Simulation summary

| crystal | space group | case | theory | remark | result |
|---|---|---|---|---|---|
| Sr2Ac2S5 | Cmce | - | r2SCAN+rVV10 | - | distance to the convex hull 49 meV per atom; cohesive energy of the solid 5.49 eV/atom; mass per unit volume 5.46 g cm⁻³; formation energy with SOC -2.494 eV/atom |
| SrCuO2 | #63 | - | r2SCAN | - | density of states N(E) averaged over approximately E_F ± 0.2 eV 0.168 states/eV per atom |
| NaTl2PuCl6 | #14 | - | r2SCAN+rVV10 | - | distance to the convex hull 36 meV per atom; cohesive energy of the solid 3.66 eV/atom; mass per unit volume 5.14 g cm⁻³; formation energy with SOC -1.869 eV/atom |
| Tl3BiSn2Te6 | C2/m | - | r2SCAN+rVV10 | - | formation energy per atom -0.3 eV/atom |
| Mn4SiO4(TeO3)Br2 | P21/m | - | r2SCAN+U+rVV10 | - | distance to the convex hull 0.0 meV per atom; mass per unit volume 4.71 g cm⁻³; formation energy with SOC -1.962 eV/atom |
| BaCu2O2 | #141 | - | r2SCAN shifted to the HSE06 gap | - | theoretical absorption onset relative to the band gap 0.17 eV; lowest photon energy with direct absorption coefficient α_dir ≥ 10 μm⁻¹ 3.67 eV; direct absorption coefficient at 589 nm 0.00 per μm; theoretical maximum power conversion efficiency of a 0.5 μm thick solar cell from direct absorption 7.2 % |
| V2MoO6 | P42/mnm | - | r2SCAN+U | In frozen waves, with the same functional and other k-points, the mode nearest to the one at 320i cm⁻¹ lies at 347i, so that frequency is doubtful; In frozen waves, with the same functional and other k-points, the mode nearest to the one at 226 cm⁻¹ lies at 211, so that frequency is doubtful | axial strain ε_a (%) at a volume strain of 1% 0.38; percentage lattice strain Δc/c at 1% volume dilatation 0.25 |
| LaRuSn2 | #63 | - | r2SCAN | - | shear modulus 37.3 GPa; elastic modulus (E) 98.6 GPa; Poisson coefficient 0.32; mass per unit volume 8.40 g cm⁻³; bulk modulus (K) 89.4 GPa; Ranganathan–Ostoja-Starzewski anisotropy index 1.5 |
| double perovskite Ca2ScOsO6 | - | (010) surface, 8.4 Å slab | r2SCAN | not the ground state | E_vac − E_CBM 4.2 eV |
| GaSbSeS2 | #36 | - | HSE06 | - | theoretical band gap 2.2 eV |
| MgSnSi2O6 | C2/c | - | r2SCAN | - | V_zz(Mg) 3.72 ×10²¹ V/m²; electric field gradient asymmetry η at the magnesium nucleus 0.71; Mg NQCC (absolute value) 17.9 MHz; highest-frequency Mg NQR line 4.98 MHz; V_zz(Sn) -23.8 ×10²¹ V/m²; electric field gradient asymmetry η at the tin nucleus 0.33 |
| La2Ag3In4Ga | #115 | - | r2SCAN | - | Fermi-level DOS projected onto La 5d orbitals (per eV per La atom) 0.82; Fermi-level DOS projected onto La 4f orbitals (per eV per La atom) 0.097; Fermi-level DOS projected onto Ag 4d orbitals (per eV per Ag atom) 0.061; Fermi-level DOS projected onto In 5s orbitals (per eV per In atom) 0.034; Fermi-level DOS projected onto In 5p orbitals (per eV per In atom) 0.36; Fermi-level DOS projected onto Ga 4s orbitals (per eV per Ga atom) 0.038 |
| RbEuSiS4 | #19 | absolute temperature 600 K | r2SCAN+rVV10 | - | median speed of the phonons responsible for heat conduction along the easiest heat-flow direction 1.5 km s⁻¹; median relaxation time of heat-carrying phonons along the highest-κ direction 4.3 ps |
| MgNi2Ga | #225 | (110) surface, nonmagnetic calculation | r2SCAN | - | E_vac − E_F 4.3 eV |
| FePd5Cu4 | #123 | - | r2SCAN | - | CIE 1976 lightness 83; redness (a*) 1; CIELAB yellow-blue coordinate b* 4; CIELAB chroma 4 |
| K2CdI2Br2 | Ama2 | - | r2SCAN+rVV10 | - | electron occupation of the 4p subshell per bromine atom 5.7; Br 4p-band center vs. VBM (occupied states) -1.30 eV |